Compound & Space group & Case & Method & Remark & Result \\
\hline
orthorhombic LuCoAl & No. 38 & - & DFT-r2SCAN & - & root-mean-square Fermi speed ⟨v_F²⟩^(1/2) 1.77 10⁵ m/s; Drude plasma frequency for E ∥ a 1.27 eV; plasma frequency for light polarized along b 1.87 eV; c-axis plasma frequency 1.73 eV \\
monoclinic PdAu$_{5}$Ga$_{4}$ & No. 12 & - & DFT-r2SCAN & - & interband contribution to ε$_{2}$ at 3 eV 10; interband contribution to ε$_{2}$ at 5 eV 5.3 \\
monoclinic La$_{3}$Pd$_{4}$Zn$_{4}$ & No. 12 & - & DFT-r2SCAN & - & shortest Pd–Zn distance 2.51 Å; shortest La–Pd distance 3.12 Å \\
amorphous Bi-Pb-O (cation ratio Bi:Pb = 63:37) & - & - & r²SCAN+rVV10 & a learned potential made the glass; this method failed its lab check; its conductivities tend to be low & vibrational thermal conductivity at 100 K in the Allen–Feldman model 0.229 W/(m K); vibrational thermal conductivity at 150 K in the Allen–Feldman model 0.292 W/(m K); vibrational thermal conductivity at 200 K in the Allen–Feldman model 0.337 W/(m K); vibrational thermal conductivity at 250 K in the Allen–Feldman model 0.367 W/(m K); vibrational thermal conductivity at 400 K in the Allen–Feldman model 0.412 W/(m K); vibrational thermal conductivity at 500 K in the Allen–Feldman model 0.425 W/(m K) \\
tetragonal SmAgS$_{2}$ & No. 96 & - & DFT-r2SCAN & - & m$_{e}$* 0.86 m_e \\
Ba$_{2}$Y$_{0.25}$Tm$_{0.75}$RuO$_{6}$ & No. 225 & random mixed crystal & DFT-r2SCAN & - & ΔH$_{mix}$ 0.2 meV per atom; regular-solution interaction parameter 0.010 eV per shared site; net μ$_{spin}$ (excl. 4f moments) 0.00 μB/atom; volumetric mass density 7.20 g cm⁻³; relative volume of mixing ΔV$_{mix}$/V$_{Vegard}$ -0.1 % \\
monoclinic AsSeI & No. 14 & absolute temperature 600 K & r²SCAN+rVV10 & - & third- to second-order force ratio F$_{3}$/F$_{2}$ in percent at classical thermal displacements 25; percent of heat-carrying phonon scattering due to four-phonon processes 17; coherence contribution to lattice thermal conductivity in percent 17 \\
amorphous Ge-Se-Te-S (30 at.% Se, 26 at.% Te and 10 at.% S, balance Ge) & - & - & r²SCAN+rVV10 & a learned potential made the glass; this method failed its lab check; its conductivities tend to be low & Allen–Feldman thermal conductivity κ$_{AF}$ at room temperature 0.143 W/(m K); heat diffusivity at room temperature 0.112 mm²/s \\